First-principles data

ordered Sn0.2Si0.8 in Imm2, #44 by GFN1-xTB (tight binding) -> unit cell volume (20 atoms) 473.4 Å³